{"formula": "InRh2Ta2", "case": "(001)-oriented film, about 8 Å thick (on the ordered crystal's own axes), with Nb for the outermost Ta", "xc": "PBEsol+DMFT", "electronic specific heat coefficient [mJ/(mol K²)]": 11.660}
{"formula": "rhombohedral Rh3Ti4", "sg": "R-3", "xc": "r2SCAN meta-GGA", "E_hull [meV atom⁻¹]": 37, "cohesive energy [eV/atom]": 5.72, "DOS at the Fermi level [per eV per atom]": 0.90, "Sommerfeld parameter γ from the bare DOS at EF [mJ/(mol K²)]": 14.77, "calculated density [g/cc]": 8.01}
{"formula": "monoclinic CuNi2Te6", "sg": "C2/m", "xc": "PBEsol+DMFT", "electronic specific heat coefficient [mJ/(mol K²)]": 12.636}
{"formula": "trigonal Cu2GdCsP2", "sg": "P-3m1", "xc": "r2SCAN meta-GGA", "E_hull [meV atom⁻¹]": 0.0, "cohesive energy [eV/atom]": 4.03, "DOS at the Fermi level [per eV per atom]": 0.11, "Sommerfeld parameter γ from the bare DOS at EF [mJ/(mol K²)]": 1.62, "calculated density [g/cc]": 5.99}
{"formula": "trigonal NbHf2C3", "sg": "P-3m1", "xc": "r2SCAN meta-GGA", "heat capacity at constant volume (50 K) [J/(mol K)]": 17.4, "heat capacity at constant volume (100 K) [J/(mol K)]": 48.6, "heat capacity at constant volume (200 K) [J/(mol K)]": 87.6, "heat capacity at constant volume (298 K) [J/(mol K)]": 112.2, "heat capacity at constant volume (600 K) [J/(mol K)]": 138.0, "heat capacity at constant volume (1000 K) [J/(mol K)]": 145.2}
{"formula": "triclinic MnZn2SbO6", "sg": "P1", "xc": "r²SCAN+U", "heat capacity at constant volume (50 K) [J/(mol K)]": 27, "heat capacity at constant volume (100 K) [J/(mol K)]": 77, "heat capacity at constant volume (200 K) [J/(mol K)]": 151, "heat capacity at constant volume (298 K) [J/(mol K)]": 191, "heat capacity at constant volume (600 K) [J/(mol K)]": 232, "heat capacity at constant volume (1000 K) [J/(mol K)]": 243}
{"formula": "NbCo2Ga", "sg": "Fm-3m", "xc": "PBEsol+DMFT", "electronic specific heat coefficient [mJ/(mol K²)]": 27.016}
{"formula": "tetragonal Sn4AuIr", "sg": "P4/mmm", "xc": "r2SCAN meta-GGA", "E_hull [meV atom⁻¹]": 27, "cohesive energy [eV/atom]": 4.10, "DOS at the Fermi level [per eV per atom]": 0.35, "Sommerfeld parameter γ from the bare DOS at EF [mJ/(mol K²)]": 4.98, "calculated density [g/cc]": 10.33, "ΔEf with SOC [eV/atom]": -0.170}
{"formula": "orthorhombic bismuth metasilicate (Bi2SiO5)", "sg": "Cmc2_1", "xc": "a learned potential, harmonic, at constant volume, without any electrons' part, on a structure that the potential relaxed and DFT didn't", "harmonic heat capacity at 298 K by a learned potential [J/(mol K)]": 149.6}
{"formula": "Ti2W2N3", "sg": "I4/mmm", "xc": "PBEsol+DMFT", "electronic specific heat coefficient [mJ/(mol K²)]": 6.160}
{"formula": "hexagonal Ti4SiAsN2", "sg": "P-6m2", "xc": "r2SCAN meta-GGA", "E_hull [meV atom⁻¹]": 95, "cohesive energy [eV/atom]": 5.82, "DOS at the Fermi level [per eV per atom]": 0.43, "Sommerfeld parameter γ from the bare DOS at EF [mJ/(mol K²)]": 8.08, "calculated density [g/cc]": 5.32}
{"formula": "monoclinic BaPtP2O8", "sg": "C2/m", "xc": "r2SCAN meta-GGA", "vib. entropy (100 K) [J/(mol K)]": 64, "vib. entropy (200 K) [J/(mol K)]": 146, "vib. entropy (298 K) [J/(mol K)]": 216, "vib. entropy (600 K) [J/(mol K)]": 378, "vib. entropy (1000 K) [J/(mol K)]": 517}